First-principles data

I1 Se4 Tc3 (P21/c), vacant Se site (Va_Se), site 4e at 0.3 0.6 0.26, in the growth that favours it most / r2SCAN+rVV10 with HSE06 band edges / defect formation enthalpy with the Fermi energy at midgap: 1.77 eV
In1 Na3 Se6 Tm2 (C2/m), vacant In site (Va_In), in the growth that favours it most / r2SCAN+rVV10 with HSE06 band edges (remark: further charges may be stable) / defect formation enthalpy with the Fermi energy at midgap: 1.69 eV
Ca5 O6 Zn1 (C2/m), antisite Ca on the Zn sublattice (Ca_Zn), in the growth that favours it most / r2SCAN with HSE06 band edges (remark: further charges may be stable; Its formation energy is below zero at every Fermi level, so either the crystal takes up this defect in bulk, or a competing phase that would limit it isn't listed) / defect formation enthalpy with the Fermi energy at midgap: -0.54 eV
Cu1 La3 Se7 Si1 (P63), antisite La on the Cu sublattice (La_Cu), in the growth that favours it most / r2SCAN+rVV10 with HSE06 band edges (remark: further charges may be stable) / defect formation enthalpy with the Fermi energy at midgap: 2.23 eV
Cu2 La2 O2 S1 Te1 (P4mm), H in an interstitial position (H_i), in the growth that favours it most / r2SCAN with HSE06 band edges / defect formation enthalpy with the Fermi energy at midgap: 1.43 eV
Ge1 Mg2 N4 Si1 (Pmn21), antisite Ge on the Mg sublattice (Ge_Mg), in the growth that favours it most / r2SCAN with HSE06 band edges (remark: further charges may be stable) / defect formation enthalpy with the Fermi energy at midgap: 2.05 eV
Mg1 Na4 O6 Te1 (C2), antisite Na on the Mg sublattice (Na_Mg), in the growth that favours it most / r2SCAN with HSE06 band edges (remark: further charges may be stable) / defect formation enthalpy with the Fermi energy at midgap: 0.13 eV
Mg2 P4 Si1 Sn1 (I-4), substitutional Sb impurity at the Sn site (Sb_Sn), in the growth that favours it most / r2SCAN with HSE06 band edges / defect formation enthalpy with the Fermi energy at midgap: 0.97 eV